Cs3HgCd2P3 (cesium mercury cadmium phosphide) (Pmmn, #59) / DFT-HSE06 / theoretical lowest direct bandgap 0.72 eV